YSH (P-6m2, No. 187), -0.8% (11-20) biaxial strain by PBEsol on HSE06 bands + SOC → isotropic average of the electron mobility at T = 300 K 285.4 cm²/Vs, mean electron mobility in the plane of strain at 300 K 261.7 cm²/Vs, electron mobility perpendicular to the strained plane at 300 K 332.8 cm²/Vs, μp at 300 K (isotropic average) 354.6 cm²/Vs, average hole mobility in the strained plane at 300 K 302.3 cm²/Vs, μh,⊥ (⊥ to strained plane, T = 300 K) 459.3 cm²/Vs
alpha-SnS (Pnma), -1.2% biaxial strain in the (010) plane by PBEsol on HSE06 bands + SOC → isotropic average of the electron mobility at T = 300 K 231.5 cm²/Vs, mean electron mobility in the plane of strain at 300 K 197.8 cm²/Vs, electron mobility perpendicular to the strained plane at 300 K 298.8 cm²/Vs, μp at 300 K (isotropic average) 46.56 cm²/Vs, average hole mobility in the strained plane at 300 K 36.25 cm²/Vs, μh,⊥ (⊥ to strained plane, T = 300 K) 67.17 cm²/Vs; vs measured: SnS (Pnma): electron mobility = 8.3 cm²/(V s) (polycrystal, n-type, grain-boundary scattering present), hole mobility = 90 cm²/(V s) (single crystal, 1e+18 carriers per cm³, 300 K, p-type)